Computed values

We ran AM05 on Rb2N2F (C2/m, No. 12) and found that its density of states within about 0.4 eV of the Fermi energy is 0.423 states/eV per atom.

We ran r2SCAN on TaRhCu (Ama2, No. 40) and found that its R(450 nm) is 53 %, its R(550 nm) is 48 %, its R(633 nm) is 49 % and its R(650 nm) is 49 %.

When hexagonal NbSe2 (0001) on an orthorhombic TlF3 (010) substrate is calculated with r²SCAN+rVV10, the d_min (film–substrate) is 2.90 Å and the dipole potential step across the interface is -1.84 eV.

When La3Cu4Ga4 (Immm, No. 71) is calculated with r2SCAN, the volume is 20.7 Å³ per atom.